LiC (space group P-6m2)
functional: MACE-MPA-0 (machine-learned potential)
remark: doubtful: it relaxed to a cell whose proportions differ from the given one's by over 8%
unit cell volume: 17.28 Å³
number of formula units Z: 1
volume per atom: 8.639 Å³

FeOF (space group Pbca)
functional: r2SCAN+U
volume of the unit cell (24 atoms): 272.9 Å³

Zn4SnP4 (space group P-4m2, tetragonal)
functional: r2SCAN meta-GGA
unit cell volume (36 atoms): 724.7 Å³
volume per atom: 20.13 Å³

Ca2MgPAs (space group Cmc21)
functional: DFT-LDA
unit cell volume (20 atoms): 467.8 Å³

Ca2Pb3O8 (space group C2/m, monoclinic)
functional: r2SCAN meta-GGA
cell volume (Z = 2): 396.8 Å³

BaAgIn2 (space group R3m, rhombohedral)
functional: r2SCAN meta-GGA
cell volume (hexagonal axes, 12 atoms): 374.0 Å³

La5Ge3 (space group P63/mcm, hexagonal)
functional: revTPSS
volume of the conventional unit cell (16 atoms): 474.9 Å³
volume per atom: 29.68 Å³

CuHg2Ga (space group I4/mcm, tetragonal)
functional: r2SCAN meta-GGA
volume of the unit cell (Z = 8): 636.5 Å³

Ni4Rh3 (space group I4/mmm, tetragonal)
functional: r2SCAN meta-GGA
volume of the conventional unit cell (Z = 2): 170.4 Å³

CeRh2P2 (space group P4/nmm, tetragonal)
functional: r2SCAN meta-GGA
unit cell volume: 164.6 Å³
number of formula units Z: 2

Hf2TaVC4 (space group Cmmm, orthorhombic)
functional: GGA-PBEsol
cell volume V: 176.8 Å³
number of atoms in the cell: 16

LaPdAuAg (space group R3m, rhombohedral)
functional: mBEEF
unit cell volume (hexagonal axes, 12 atoms): 266.1 Å³
volume per atom: 22.18 Å³